With DFT-r2SCAN, we obtain for monoclinic Ni3Pt2 (P2_1/m, monoclinic) a (ρλ)_max (worst transport axis) of 11.8 ×10⁻¹⁶ Ω m² and a charge-current spin polarization Pj of 30 %.

With DFT-r2SCAN, we obtain for LiBr·H2O (Cmcm) a Vzz(O) of -14.0 ×10²¹ V/m², an EFG asymmetry parameter η at the O site of 0.76, an absolute value of eQV_zz/h at the oxygen nucleus of 8.64 MHz, a highest zero-field quadrupole resonance frequency of the O nuclei of 2.38 MHz, a Vzz(H) of 3.69 ×10²¹ V/m² and an EFG asymmetry parameter η at the H site of 0.12.

With DFT-r2SCAN, we obtain for Pd7Bi2 (P42/mnm) a ΔHf of -0.22 eV per atom.

With DFT-r2SCAN, we obtain for SrSbO2Cl (Cmcm) a Vzz(Sr) of 1.26 ×10²¹ V/m², an EFG asymmetry parameter η at the Sr site of 0.02, an absolute value of eQV_zz/h at the strontium nucleus of 9.31 MHz, a highest zero-field quadrupole resonance frequency of the Sr nuclei of 1.55 MHz, a Vzz(Sb) of -30.8 ×10²¹ V/m² and an EFG asymmetry parameter η at the Sb site of 0.22.